Formula & Symmetry & System & Functional & Result \\
\hline
Al1 Fe5 S8 & F$\bar{4}$3m & double counting: fixed, bands: r2scan, kelvin: 600, wavelength: 5000 & r²SCAN+DMFT at 600 K with no U on the anions and a fixed double counting & paramagnet's gap in DMFT's optics 0.0 eV; reflectance at 5000 nm by DMFT 61 %; absorption coefficient at 5000 nm by DMFT 9.9 per μm; weight of the conductivity under 0.5 eV by DMFT, as a share of the bands' 99 %; solar absorptance of a metal's flat surface by DMFT 51 %; daylight transmittance of a metal's 10 nm film by DMFT 30 % \\
orthorhombic LuNiO$_3$ & - & double counting: following, bands: r2scan, kelvin: 600, wavelength: 5000 & r²SCAN+DMFT at 600 K with no U on the anions & paramagnet's gap in DMFT's optics 0.0 eV; reflectance at 5000 nm by DMFT 81 %; absorption coefficient at 5000 nm by DMFT 19.6 per μm; weight of the conductivity under 0.5 eV by DMFT, as a share of the bands' 63 %; solar absorptance of a flat surface by DMFT 70 %; daylight transmittance of a metal's 10 nm film by DMFT 58 % \\